compound	space group	case	functional	ΔE vs. the undeformed cell [meV/atom]	⟨σ_∥⟩ (tension positive) [GPa]
calcium magnesium selenide (CaMg5Se6)	C2/m, #12	ε_biax = +1% in the (100) plane	r2SCAN	1.772	1.303
In4GaPAs4	R3m	+4.5% biaxial strain in the (0001) plane, other dimensions held	r2SCAN	44.73	5.354